DFT results

Task: estimate the r²SCAN+rVV10 result for HgGa4As4Se (space group R3m) (at 300 K).
Answer: lattice thermal conductivity (κl) along [100] 5.0 W/(m K), κL along b 5.0 W/(m K) and lattice thermal conductivity along the c axis 0.87 W/(m K)

Task: estimate the r²SCAN result for CaInAlF₆ (space group P312, No. 149) (remark: has imaginary modes).
Answer: most negative vibrational frequency of the lattice -16 cm^-1, ω_max 635 cm^-1 and zone-center wavenumber νLO of the highest longitudinal mode 635 cm^-1

Q: What does r²SCAN give for ZrPd₂Si₂ (space group I4/mmm, No. 139)?
A: The computed energy gap is 0.0 eV.

Task: estimate the r²SCAN result for La₃Pt₂Zn₄ (space group C2/m, No. 12).
Answer: partial DOS of La 5d states at EF per eV and La atom 1.01, partial DOS of La 4f states at EF per eV and La atom 0.13, partial DOS of Pt 5d states at EF per eV and Pt atom 0.15 and partial DOS of Zn 3d states at EF per eV and Zn atom 0.007